First-principles data

DFT-r2SCAN run on ordered Al2CSe0.5S0.5 [I-4] finished: E(VB) − E(VB−1) = 0.00 eV
r²SCAN+rVV10 run on C10H8CdCl2N2 [Pban], (010) facet, terminated by 2 H, with 2 H and Cl beneath finished: surface energy = 0.2 J m-2
r²SCAN + SOC run on orthorhombic As, n-type carriers (remark: The undoped crystal's own electrons and holes change the coefficient by 10 μV/K or more up to 10¹⁸ per cm³ at 300 K, up to 10¹⁹ at 600 K and up to 10²⁰ at 900 K, and the second set's often at heavier doping and lower temperature too. Those values hang on the gap, and on giving electrons and holes the same relaxation time. r2SCAN usually makes a gap too narrow. HSE06 gives these bands a gap of 0.28 eV) finished: peak relaxation-time-normalized power factor at 300 K = 12 ×10¹⁰ W/(m K² s), peak relaxation-time-normalized power factor at 600 K = 37 ×10¹⁰ W/(m K² s), peak relaxation-time-normalized power factor at 900 K = 65 ×10¹⁰ W/(m K² s)
r²SCAN with hybrid band edges run on a-Ga0.6Zr0.4O1.7/4H-SiC interface (remark: a learned potential made the glass) finished: hole barrier height = 2.218 eV
DFT-r2SCAN run on C15 TaV2 [Fd-3m], (100) surface finished: surface energy = 3.0 J m-2
HSE12 run on IrSn2 [Fm-3m], Co incorporated on the Sn sublattice (CoSn), 1 in 16 finished: mean density of states in a window of roughly ±0.4 eV centred on EF = 0.379 states/eV per atom, spin polarisation of the electronic states near the Fermi level = -0.98 %, cell spin magnetic moment = 2.517 μ_B, maximum local spin moment = 2.302 μ_B
HSE06 + SOC run on Sc(NH3)Cl3 [P-1], free holes finished: peak relaxation-time-normalized power factor at 300 K = 7.8 ×10¹⁰ W/(m K² s), peak relaxation-time-normalized power factor at 600 K = 14 ×10¹⁰ W/(m K² s), peak relaxation-time-normalized power factor at 900 K = 17 ×10¹⁰ W/(m K² s)
r²SCAN + SOC run on scheelite-type NaTcO4, free holes finished: S at carrier concentration 1e+18 cm⁻³ and T = 300 K = 750 μV/K, S at carrier concentration 1e+19 cm⁻³ and T = 300 K = 552 μV/K, S at carrier concentration 1e+20 cm⁻³ and T = 300 K = 356 μV/K, S at carrier concentration 1e+21 cm⁻³ and T = 300 K = 172 μV/K
DFT-r2SCAN run on crystalline Al in contact with a-ZrO2, interfacial oxygen 2 nm⁻² (remark: a learned potential made the glass; this method failed its lab check) finished: effective gate work function φm,eff = 3.547 eV
DFT-r2SCAN run on Sr3GaHO4 [I4/mcm] finished: electron band mass = 1.20 m_e
r²SCAN shifted to the HSE06 gap run on Lu3AlO6 [R-3] finished: absorption threshold for vertical transitions at α = 1 μm⁻¹ = 6.35 eV, computed absorption edge offset above Eg = 0.21 eV, absorption threshold for vertical transitions at α = 10 μm⁻¹ = 6.97 eV, coefficient of direct absorption for 589 nm light = 0.00 per μm, ideal PCE at 0.5 μm absorber thickness (direct transitions only) = 0.0 %
r²SCAN+rVV10 run on Cs2TeBr2F4 [I4/mmm] finished: ΔE_hull = 91 meV per atom, cohesion energy = 3.33 eV atom⁻¹, mass per unit volume = 3.81 g/cm^3, formation energy with SOC = -2.151 eV atom⁻¹